Calculated properties

We ran PBE on cubic diamond (C) and found that its unit cell volume is 45.52 Å³, its number of atoms in the cell is 8 and its volume per atom is 5.690 Å³.
When EuGe2-type BaSi2 is calculated with PET-OMat-S (machine-learned potential), the unit cell volume is 77.22 Å³ and the number of formula units Z is 1.
When IrTeCl [R3m] is calculated with r2SCAN+D4, the unit cell volume (hexagonal axes) is 218.6 Å³ and the number of atoms in the cell is 9.
We ran PET-OMat-S (machine-learned potential) on BiVF6 [Fm-3m] and found that its unit cell volume is 616.1 Å³, its number of formula units Z is 4 and its volume per atom is 19.25 Å³.
We ran HSE06 on Mg2GaSi [Amm2] and found that its unit cell volume (Z = 2) is 154.9 Å³.
When SnGe3Te4 [R3m] is calculated with r2SCAN, the unit cell volume (hexagonal axes) is 710.0 Å³ and the number of formula units Z is 3.
We ran SCAN on NiAl3 [Pmmm] and found that its unit cell volume (Z = 1) is 54.80 Å³.
When InSi [P-1] is calculated with r2SCAN, the unit cell volume (Z = 36) is 1670 Å³.
When Pt6GaSn [Fm-3m] is calculated with r2SCAN, the unit cell volume (Z = 4) is 501.4 Å³ and the volume per atom is 15.67 Å³.
When Fe4AlGe [C2/m] is calculated with r2SCAN, the unit cell volume (12 atoms) is 148.9 Å³.
When Na6GeBr8 [Fm-3m] is calculated with r2SCAN+rVV10, the unit cell volume (Z = 4) is 1624 Å³.
When Cu2AlBSe4 [I-4] is calculated with r2SCAN, the unit cell volume is 307.2 Å³ and the number of atoms in the cell is 16.
We ran PET-OMat-S (machine-learned potential) on RbCuAlN2 [P-4m2] and found that its unit cell volume is 85.01 Å³ and its number of formula units Z is 1.
We ran PBEsol on anti-rutile Ti2N and found that its unit cell volume (6 atoms) is 72.49 Å³.
We ran PBEsol on Cd2SeTe [Pmn21] and found that its unit cell volume is 248.7 Å³ and its number of formula units Z is 2.
When Ni6ZnGa5 [P-6m2] is calculated with r2SCAN, the unit cell volume (Z = 1) is 166.3 Å³.